With r²SCAN+rVV10, we obtain for BiPtCa4O in I4mm, tetragonal an enthalpy of formation of -1.55 eV per atom.

With r2SCAN meta-GGA, we obtain for CaRb4F5 in I4/m, tetragonal an enthalpy of formation of -2.97 eV per atom.

With r²SCAN+U+rVV10, we obtain for NiSbO5P in P2_1/c, monoclinic an enthalpy of formation of -1.88 eV per atom.

With r2SCAN meta-GGA, we obtain for RhNi2S4 in P-1, triclinic an enthalpy of formation of -0.49 eV per atom.

With r2SCAN meta-GGA, we obtain for RhCo2Zr3 in P4/mmm, tetragonal an enthalpy of formation of -0.48 eV per atom.

Calculations on SrAl4 in I4/mmm with SevenNet-l3i5 (machine-learned potential) yield an enthalpy of formation of -0.07 eV per atom.

Calculations on Ba2Ge3Si in Pnma, orthorhombic with r²SCAN+rVV10 yield an enthalpy of formation of -0.59 eV per atom.

With DFT-LDA, we obtain for GaAgV in P4/nmm, tetragonal an enthalpy of formation of -0.15 eV per atom.

With r2SCAN meta-GGA, we obtain for NbHfBa2O6 in Fm-3m, cubic an enthalpy of formation of -3.35 eV per atom.

With MACE-MPA-0 (machine-learned potential), we obtain for Ti3ZrN4 in Pmmm, orthorhombic an enthalpy of formation of -1.72 eV per atom.

Calculations on LuYO4 in Cm, monoclinic with HSE06 hybrid DFT yield an enthalpy of formation of -3.04 eV per atom.

With r2SCAN meta-GGA, we obtain for V2(CN2)N2 in C2/m an enthalpy of formation of -0.59 eV per atom.

With r²SCAN+rVV10, we obtain for C7H6BFO3 in P-1, triclinic an enthalpy of formation of -0.60 eV per atom.

Calculations on ZnAu6Hf2 in C2/m, monoclinic with r2SCAN meta-GGA yield an enthalpy of formation of -0.46 eV per atom.

With r2SCAN meta-GGA, we obtain for Hf3Re2Zn in P4/mmm an enthalpy of formation of -0.38 eV per atom.

With revTPSS, we obtain for Al2NP in R3m an enthalpy of formation of -0.66 eV per atom.